We ran DFT-r2SCAN on La2SbAsTe (P4/nmm) and found that its conventional cell volume is 315.2 Å³ and its number of atoms in the cell is 10. When Cd2AlBiO6 (R3) is calculated with SevenNet-l3i5 (machine-learned potential), the unit cell volume (hexagonal axes, 30 atoms) is 369.1 Å³.